First-principles data

Na$_4$Ac$_3$PuS$_8$ (R-3m, no. 166); r2SCAN+rVV10; Ac 6d orbital occupancy per atom 1.8; Ac 5f orbital occupancy per atom 0.5; barycentre of the filled part of the Ac 5f band referenced to the valence band edge E$_v$ -2.99 eV; Pu 6d orbital occupancy per atom 2.0; Pu 5f orbital occupancy per atom 5.3; barycentre of the filled part of the Pu 5f band referenced to the valence band edge E$_v$ -0.59 eV
Na3PbIn3O8 (R-3m); r²SCAN; Pb 6s orbital occupancy per atom 0.9; barycentre of the filled part of the Pb 6s band referenced to the valence band edge E$_v$ -6.38 eV; Pb 6p orbital occupancy per atom 1.0; barycentre of the filled part of the Pb 6p band referenced to the valence band edge E$_v$ -2.83 eV; In 5s orbital occupancy per atom 0.6; barycentre of the filled part of the In 5s band referenced to the valence band edge E$_v$ -4.17 eV
Sc$_3$BiAsO (P2$_1$/m, no. 11); r²SCAN; Sc 3d orbital occupancy per atom 1.7; normalized first moment of the occupied Sc 3d projected density of states about E$_F$ -3.17 eV; Bi 6s orbital occupancy per atom 1.7; normalized first moment of the occupied Bi 6s projected density of states about E$_F$ -11.38 eV; Bi 6p orbital occupancy per atom 4.1; normalized first moment of the occupied Bi 6p projected density of states about E$_F$ -2.78 eV
PbWO4-III (P21/c); r²SCAN; Pb 6s orbital occupancy per atom 1.9; barycentre of the filled part of the Pb 6s band referenced to the valence band edge E$_v$ -5.21 eV; Pb 6p orbital occupancy per atom 0.8; barycentre of the filled part of the Pb 6p band referenced to the valence band edge E$_v$ -3.32 eV; W 5d orbital occupancy per atom 3.1; barycentre of the filled part of the W 5d band referenced to the valence band edge E$_v$ -4.25 eV
Cu2HfGa (P63/mmc); r²SCAN; Ga 4p orbital occupancy per atom 2.8; normalized first moment of the occupied Ga 4p projected density of states about E$_F$ -3.24 eV
Cu$_2$NiSiO$_5$ (C2/m, no. 12); r2SCAN+U; O 2p orbital occupancy per atom 5.2; barycentre of the filled part of the O 2p band referenced to the valence band edge E$_v$ -4.34 eV
BaAu$_6$Sn$_4$ (P-6, no. 174); r²SCAN; Ba 5p orbital occupancy per atom 6.0; normalized first moment of the occupied Ba 5p projected density of states about E$_F$ -13.85 eV; Au 5d orbital occupancy per atom 9.7; normalized first moment of the occupied Au 5d projected density of states about E$_F$ -4.68 eV; Sn 5s orbital occupancy per atom 1.7; normalized first moment of the occupied Sn 5s projected density of states about E$_F$ -7.13 eV
C$_{12}$H$_7$LaN$_2$O$_7$ (Cc, no. 9); r2SCAN+rVV10; O 2p orbital occupancy per atom 4.7; barycentre of the filled part of the O 2p band referenced to the valence band edge E$_v$ -3.84 eV; N 2p orbital occupancy per atom 3.5; barycentre of the filled part of the N 2p band referenced to the valence band edge E$_v$ -4.24 eV; H 1s orbital occupancy per atom 0.5; barycentre of the filled part of the H 1s band referenced to the valence band edge E$_v$ -6.52 eV
BaSrAuGe2Si (Fmmm); r²SCAN; Ge 4p orbital occupancy per atom 3.4; normalized first moment of the occupied Ge 4p projected density of states about E$_F$ -2.73 eV; Si 3p orbital occupancy per atom 3.3; normalized first moment of the occupied Si 3p projected density of states about E$_F$ -3.02 eV
SrPd$_2$SnBi (P4/nmm, no. 129); r²SCAN; Pd 4d orbital occupancy per atom 9.4; normalized first moment of the occupied Pd 4d projected density of states about E$_F$ -3.16 eV; Sn 5s orbital occupancy per atom 1.5; normalized first moment of the occupied Sn 5s projected density of states about E$_F$ -7.53 eV; Sn 5p orbital occupancy per atom 2.9; normalized first moment of the occupied Sn 5p projected density of states about E$_F$ -2.84 eV
Sr$_2$InGe (Amm2, no. 38); r²SCAN; Ge 4p orbital occupancy per atom 3.7; normalized first moment of the occupied Ge 4p projected density of states about E$_F$ -1.51 eV
PdAu$_2$O$_4$ (P4/ncc, no. 130); r²SCAN; Pd 4d orbital occupancy per atom 8.4; normalized first moment of the occupied Pd 4d projected density of states about E$_F$ -3.18 eV; Au 5d orbital occupancy per atom 8.8; normalized first moment of the occupied Au 5d projected density of states about E$_F$ -4.75 eV; O 2p orbital occupancy per atom 4.9; normalized first moment of the occupied O 2p projected density of states about E$_F$ -4.58 eV
Ho(OH)3 (P63/m); r²SCAN; Ho 5d orbital occupancy per atom 1.2; barycentre of the filled part of the Ho 5d band referenced to the valence band edge E$_v$ -2.96 eV; O 2p orbital occupancy per atom 5.0; barycentre of the filled part of the O 2p band referenced to the valence band edge E$_v$ -2.60 eV; H 1s orbital occupancy per atom 0.3; barycentre of the filled part of the H 1s band referenced to the valence band edge E$_v$ -5.41 eV
RbSrGaF6 (P312); r²SCAN; F 2p orbital occupancy per atom 5.7; barycentre of the filled part of the F 2p band referenced to the valence band edge E$_v$ -0.89 eV
Rh$_2$InAs (P2$_1$/c, no. 14); r²SCAN; As 4s orbital occupancy per atom 1.6; normalized first moment of the occupied As 4s projected density of states about E$_F$ -12.14 eV; As 4p orbital occupancy per atom 3.3; normalized first moment of the occupied As 4p projected density of states about E$_F$ -4.72 eV
Ca$_2$Ir$_2$Ge$_2$B (C2/m, no. 12); r²SCAN; B 2p orbital occupancy per atom 2.6; normalized first moment of the occupied B 2p projected density of states about E$_F$ -3.81 eV
CeYZn$_2$As$_2$O$_2$ (P4mm, no. 99); r²SCAN; Ce 5d orbital occupancy per atom 1.3; Ce 4f orbital occupancy per atom 1.2; Y 4d orbital occupancy per atom 1.3
Ti$_2$Ru$_3$Al (P4/mmm, no. 123); r²SCAN; Ti 3d orbital occupancy per atom 2.7; normalized first moment of the occupied Ti 3d projected density of states about E$_F$ -2.29 eV; Ru 4d orbital occupancy per atom 7.5; normalized first moment of the occupied Ru 4d projected density of states about E$_F$ -2.38 eV; Al 3p orbital occupancy per atom 2.1; normalized first moment of the occupied Al 3p projected density of states about E$_F$ -3.50 eV
Ca$_5$Zn$_4$Ge (P4/mmm, no. 123); r²SCAN; Zn 3d orbital occupancy per atom 10; normalized first moment of the occupied Zn 3d projected density of states about E$_F$ -7.18 eV; Ge 4s orbital occupancy per atom 1.8; normalized first moment of the occupied Ge 4s projected density of states about E$_F$ -8.10 eV; Ge 4p orbital occupancy per atom 3.7; normalized first moment of the occupied Ge 4p projected density of states about E$_F$ -1.86 eV
Sc$_2$NiPt$_2$Zn (Ibam, no. 72); r²SCAN; Zn 3d orbital occupancy per atom 10; normalized first moment of the occupied Zn 3d projected density of states about E$_F$ -7.71 eV
La$_3$InGe (Fmmm, no. 69); r²SCAN; In 5p orbital occupancy per atom 2.2; normalized first moment of the occupied In 5p projected density of states about E$_F$ -1.44 eV; Ge 4s orbital occupancy per atom 1.3; normalized first moment of the occupied Ge 4s projected density of states about E$_F$ -8.01 eV; Ge 4p orbital occupancy per atom 2.8; normalized first moment of the occupied Ge 4p projected density of states about E$_F$ -1.87 eV
YCoGa$_2$ (Cmmm, no. 65); r²SCAN; Ga 4p orbital occupancy per atom 2.4; normalized first moment of the occupied Ga 4p projected density of states about E$_F$ -2.82 eV
La$_2$Y$_4$Sb$_3$N$_2$ (I4/mmm, no. 139); r2SCAN+rVV10; La 5d orbital occupancy per atom 2.0; normalized first moment of the occupied La 5d projected density of states about E$_F$ -2.58 eV; La 4f orbital occupancy per atom 0.2; normalized first moment of the occupied La 4f projected density of states about E$_F$ -2.30 eV; Y 4d orbital occupancy per atom 1.8; normalized first moment of the occupied Y 4d projected density of states about E$_F$ -2.91 eV
GaAm$_2$SbO$_7$ (Imma, no. 74); r²SCAN; O 2p orbital occupancy per atom 4.9; barycentre of the filled part of the O 2p band referenced to the valence band edge E$_v$ -4.58 eV
Ba$_6$Co$_2$ON$_6$ (R-3, no. 148); r²SCAN; N 2p orbital occupancy per atom 4.3; normalized first moment of the occupied N 2p projected density of states about E$_F$ -3.24 eV
NaPbAlF6 (P-31c); r²SCAN; F 2p orbital occupancy per atom 5.7; barycentre of the filled part of the F 2p band referenced to the valence band edge E$_v$ -2.58 eV
Y5Sn2Ge2 (Cmce); r²SCAN; Ge 4s orbital occupancy per atom 1.4; normalized first moment of the occupied Ge 4s projected density of states about E$_F$ -8.17 eV; Ge 4p orbital occupancy per atom 3.2; normalized first moment of the occupied Ge 4p projected density of states about E$_F$ -2.00 eV
AlW$_4$S$_8$ (F-43m, no. 216); r²SCAN; Al 3p orbital occupancy per atom 1.6; W 5d orbital occupancy per atom 4.9; normalized first moment of the occupied W 5d projected density of states about E$_F$ -3.26 eV; S 3p orbital occupancy per atom 4.5; normalized first moment of the occupied S 3p projected density of states about E$_F$ -4.34 eV
ZrNb$_3$Co$_8$ (P3m1, no. 156); r²SCAN; Zr 4d orbital occupancy per atom 3.2; normalized first moment of the occupied Zr 4d projected density of states about E$_F$ -2.68 eV; Nb 4d orbital occupancy per atom 4.4; normalized first moment of the occupied Nb 4d projected density of states about E$_F$ -2.33 eV; Co 3d orbital occupancy per atom 7.7; normalized first moment of the occupied Co 3d projected density of states about E$_F$ -2.69 eV
calcite-type CdCO$_3$; r²SCAN; Cd 4d orbital occupancy per atom 10; barycentre of the filled part of the Cd 4d band referenced to the valence band edge E$_v$ -6.37 eV; C 2p orbital occupancy per atom 1.4; barycentre of the filled part of the C 2p band referenced to the valence band edge E$_v$ -6.33 eV; O 2p orbital occupancy per atom 4.9; barycentre of the filled part of the O 2p band referenced to the valence band edge E$_v$ -3.60 eV
Mg4IrPd2 (R-3m); r²SCAN; Ir 5d orbital occupancy per atom 8.7; normalized first moment of the occupied Ir 5d projected density of states about E$_F$ -2.08 eV; Pd 4d orbital occupancy per atom 9.7; normalized first moment of the occupied Pd 4d projected density of states about E$_F$ -3.20 eV
NbNi5Ga4 (P4/mmm); r²SCAN; Nb 4d orbital occupancy per atom 4.3; normalized first moment of the occupied Nb 4d projected density of states about E$_F$ -2.45 eV; Ni 3d orbital occupancy per atom 8.9; normalized first moment of the occupied Ni 3d projected density of states about E$_F$ -2.24 eV; Ga 4s orbital occupancy per atom 1.1; normalized first moment of the occupied Ga 4s projected density of states about E$_F$ -7.87 eV